Formula, Space group, Method, Remark, Result
K3CeSc3Se8, R-3m, r2SCAN+rVV10, -, convex hull distance ΔE_hull 27 meV per atom; cohesive energy 4.63 eV atom⁻¹; density 4.06 g/cm³
TiRhCu, Cmcm, SevenNet-0 (machine-learned potential), doubtful: it relaxed to a cell whose proportions differ from the given one's by over 8%, θ_D from elastic constants 246.4 K
Hf6C5, C2/m, r2SCAN, -, Hf 5d partial density of states at the Fermi level per eV per Hf atom 0.29; C 2p partial density of states at the Fermi level per eV per C atom 0.082
a-Fe50Co36B14, -, r2SCAN, a learned potential made the glass; this method failed its lab check, lattice thermal conductivity at room temperature 0.94 W/m·K
LaYRh4Ge4, P4/mmm, r2SCAN, -, EFG V_zz (La) -7.20 ×10²¹ V/m²; lanthanum electric field gradient (EFG) asymmetry parameter 0.00; modulus of the lanthanum nuclear quadrupole coupling e²Qq/h 35.9 MHz; highest La NQR frequency 7.68 MHz; EFG V_zz (Y) -3.19 ×10²¹ V/m²; yttrium electric field gradient (EFG) asymmetry parameter 0.00
La4SbSeS2, P2/m, r2SCAN+rVV10, -, ΔH_f -2.16 eV atom⁻¹
FePuF5, C2/c, HSE06, -, "computed smallest direct band-gap energy E_g,dir 3.42 eV"
C5H13Cl3N2Cd, P21, optB88-vdW, doubtful: it includes the strain energy of another functional's geometry, ΔH_f -0.46 eV atom⁻¹